First-principles data

[r²SCAN] monoclinic Au₂NiLa₈ (#12): electrons per atom (filled shells, Au 5d) = 9.4, band centre from the Fermi level (filled shells, Au 5d) = -4.94 eV
[r²SCAN] tetragonal BePbF₄ (#141): electrons per atom (filled shells, Pb 6s) = 1.9, band centre from the valence band top (filled shells, Pb 6s) = -3.76 eV, electrons per atom (filled shells, Pb 6p) = 0.6, band centre from the valence band top (filled shells, Pb 6p) = -3.44 eV, electrons per atom (filled shells, F 2p) = 5.6, band centre from the valence band top (filled shells, F 2p) = -2.55 eV
[r²SCAN] LaY3Co2 (C2/m): electrons per atom (filled shells, Co 3d) = 7.9, band centre from the Fermi level (filled shells, Co 3d) = -1.97 eV
[r²SCAN] monoclinic ZnNiCa₄ (#15): electrons per atom (filled shells, Ni 3d) = 9.2, band centre from the Fermi level (filled shells, Ni 3d) = -1.54 eV, electrons per atom (filled shells, Zn 3d) = 10, band centre from the Fermi level (filled shells, Zn 3d) = -7.25 eV
[r²SCAN] UIrGe2 (Immm): electrons per atom (filled shells, Ge 4s) = 1.3, band centre from the Fermi level (filled shells, Ge 4s) = -9.07 eV, electrons per atom (filled shells, Ge 4p) = 2.6, band centre from the Fermi level (filled shells, Ge 4p) = -3.50 eV
[r²SCAN] tetragonal ZnPt₃Sr₂As₄ (#115): electrons per atom (filled shells, Pt 5d) = 9.0, band centre from the Fermi level (filled shells, Pt 5d) = -3.69 eV, electrons per atom (filled shells, Zn 3d) = 10, band centre from the Fermi level (filled shells, Zn 3d) = -7.93 eV, electrons per atom (filled shells, As 4s) = 1.8, band centre from the Fermi level (filled shells, As 4s) = -11.57 eV
[r2SCAN+rVV10] trigonal PdNi₂Te₆ (#162): electrons per atom (filled shells, Te 5p) = 4.2, band centre from the Fermi level (filled shells, Te 5p) = -3.59 eV
[r2SCAN+U] orthorhombic MgMn₂P₂O₈ (#38): electrons per atom (filled shells, Mn 3d) = 5.2, band centre from the valence band top (filled shells, Mn 3d) = -2.12 eV, electrons per atom (filled shells, P 3p) = 1.1, band centre from the valence band top (filled shells, P 3p) = -6.31 eV, electrons per atom (filled shells, O 2p) = 5.1, band centre from the valence band top (filled shells, O 2p) = -4.11 eV
[r²SCAN] TlBi3O4I2 (Amm2): electrons per atom (filled shells, Tl 6s) = 1.9, band centre from the valence band top (filled shells, Tl 6s) = -3.14 eV, electrons per atom (filled shells, Tl 6p) = 0.8, band centre from the valence band top (filled shells, Tl 6p) = -2.94 eV, electrons per atom (filled shells, Bi 6s) = 1.8, band centre from the valence band top (filled shells, Bi 6s) = -9.08 eV
[r2SCAN+rVV10] orthorhombic NpAgRbTe₃ (#63): electrons per atom (filled shells, Rb 4p) = 6.0, band centre from the valence band top (filled shells, Rb 4p) = -10.91 eV, electrons per atom (filled shells, Ag 4d) = 9.8, band centre from the valence band top (filled shells, Ag 4d) = -3.93 eV, electrons per atom (filled shells, Np 6d) = 2.4, electrons per atom (filled shells, Np 5f) = 4.0
[r2SCAN+rVV10] monoclinic ULiI₄Br₂ (#12): electrons per atom (filled shells, U 6d) = 2.7, electrons per atom (filled shells, U 5f) = 2.9, band centre from the valence band top (filled shells, U 5f) = -0.75 eV, electrons per atom (filled shells, I 5p) = 5.1, band centre from the valence band top (filled shells, I 5p) = -1.29 eV, electrons per atom (filled shells, Br 4p) = 5.2
[r2SCAN+rVV10] cubic Sr₄As₂Se (#227): electrons per atom (filled shells, As 4s) = 1.8, band centre from the valence band top (filled shells, As 4s) = -8.66 eV, electrons per atom (filled shells, As 4p) = 5.0, band centre from the valence band top (filled shells, As 4p) = -0.55 eV, electrons per atom (filled shells, Se 4p) = 5.4, band centre from the valence band top (filled shells, Se 4p) = -1.82 eV
[r²SCAN] rhombohedral ScY₃La₄S₈ (#166): electrons per atom (filled shells, La 5d) = 2.2, electrons per atom (filled shells, La 4f) = 0.2, band centre from the Fermi level (filled shells, La 4f) = -2.42 eV, electrons per atom (filled shells, Y 4d) = 2.0, electrons per atom (filled shells, Sc 3d) = 1.8, band centre from the Fermi level (filled shells, Sc 3d) = -3.30 eV
[r2SCAN+U] monoclinic WK₃F₇ (#8): electrons per atom (filled shells, K 3p) = 6.0, band centre from the valence band top (filled shells, K 3p) = -12.67 eV, electrons per atom (filled shells, W 5d) = 3.3, band centre from the valence band top (filled shells, W 5d) = -3.79 eV, electrons per atom (filled shells, F 2p) = 5.6, band centre from the valence band top (filled shells, F 2p) = -4.55 eV
[r2SCAN+rVV10] vacancy-ordered double perovskite PdRb₂I₆: electrons per atom (filled shells, Rb 4p) = 6.0, band centre from the Fermi level (filled shells, Rb 4p) = -10.31 eV, electrons per atom (filled shells, Pd 4d) = 8.9, band centre from the Fermi level (filled shells, Pd 4d) = -3.69 eV, electrons per atom (filled shells, I 5p) = 5.3, band centre from the Fermi level (filled shells, I 5p) = -1.75 eV
[r²SCAN] rhombohedral TlIO₃ (#160): electrons per atom (filled shells, O 2p) = 4.9, band centre from the valence band top (filled shells, O 2p) = -2.35 eV
[r2SCAN+U] tetragonal CrIn₃F₆ (#128): electrons per atom (filled shells, In 5s) = 1.8, band centre from the valence band top (filled shells, In 5s) = -2.03 eV, electrons per atom (filled shells, In 5p) = 0.5, band centre from the valence band top (filled shells, In 5p) = -4.30 eV, electrons per atom (filled shells, Cr 3d) = 3.9, band centre from the valence band top (filled shells, Cr 3d) = -2.88 eV
[r2SCAN+rVV10] monoclinic C₂H₆N₄O (#14): electrons per atom (filled shells, C 2p) = 1.9, band centre from the valence band top (filled shells, C 2p) = -5.20 eV, electrons per atom (filled shells, H 1s) = 0.5, band centre from the valence band top (filled shells, H 1s) = -7.64 eV, electrons per atom (filled shells, O 2p) = 4.8, band centre from the valence band top (filled shells, O 2p) = -2.94 eV
[r²SCAN] Ba3ScHf2O9 (P-3m1): electrons per atom (filled shells, O 2p) = 5.1, band centre from the Fermi level (filled shells, O 2p) = -1.59 eV
[r²SCAN] tetragonal ordered Pd₇Ga₀.₅Al₀.₅ (#123): electrons per atom (filled shells, Al 3p) = 1.9, band centre from the Fermi level (filled shells, Al 3p) = -3.98 eV
[r²SCAN] rhombohedral CuNiBaGe (#160): electrons per atom (filled shells, Ge 4s) = 1.6, band centre from the Fermi level (filled shells, Ge 4s) = -8.73 eV, electrons per atom (filled shells, Ge 4p) = 3.7, band centre from the Fermi level (filled shells, Ge 4p) = -2.84 eV
[r²SCAN] cubic Na₆S₂O₈ClF (#225): electrons per atom (filled shells, S 3p) = 1.2, band centre from the valence band top (filled shells, S 3p) = -5.78 eV, electrons per atom (filled shells, Cl 3p) = 5.8, band centre from the valence band top (filled shells, Cl 3p) = -1.56 eV, electrons per atom (filled shells, O 2p) = 5.0, band centre from the valence band top (filled shells, O 2p) = -2.44 eV
[r2SCAN+rVV10] orthorhombic CuGd₂CsSe₃S (#63): electrons per atom (filled shells, Cs 5p) = 6.0, band centre from the valence band top (filled shells, Cs 5p) = -8.06 eV, electrons per atom (filled shells, Gd 5d) = 1.8, electrons per atom (filled shells, Gd 4f) = 7.1, band centre from the valence band top (filled shells, Gd 4f) = -5.04 eV, electrons per atom (filled shells, Cu 3d) = 9.7
[r²SCAN] monoclinic Ga₁₁RhLa (#12): electrons per atom (filled shells, Ga 4s) = 1.1, band centre from the Fermi level (filled shells, Ga 4s) = -5.95 eV, electrons per atom (filled shells, Ga 4p) = 1.9, band centre from the Fermi level (filled shells, Ga 4p) = -4.24 eV